Calculations on Al₂PdIrCo₂Mn₂ (space group P-4m2, No. 115) with r²SCAN yield a rigidity modulus of 93.4 GPa, a tensile modulus of 239 GPa, a ν of 0.28, a D_calc of 9.32 g/cm^3, a bulk modulus B of 180 GPa and a universal anisotropy factor AU of 0.91. Calculations on Rb2KScF6 (space group P21/c) with r²SCAN yield an E_above_hull of 0.0 meV per atom, a cohesive energy of 4.73 eV per atom and a D_calc of 3.36 g/cm^3. Calculations on PdCrO2 (space group R-3m) with r²SCAN yield a formation enthalpy of -1.69 eV per atom. Calculations on Cu₂RuZr₃ (space group P-3m1, No. 164) with r²SCAN yield a reflectivity at 450 nm of 48 %, a reflectivity at 550 nm of 51 %, a reflectivity at 633 nm of 58 % and a reflectivity at 650 nm of 60 %.